DFT results

Crystal & Symmetry & System & Theory & Calculated smallest direct gap [eV] \\
\hline
silver cyanide (AgCN) & R3m & biaxial ε$_{∥}$ = -0.5%, (11-20) plane & evGW0@r2SCAN & 6.512 \\